[r²SCAN+U] monoclinic Cs2CoP4O12 [P21/c]: magnetic moment per formula unit = 0.00 μB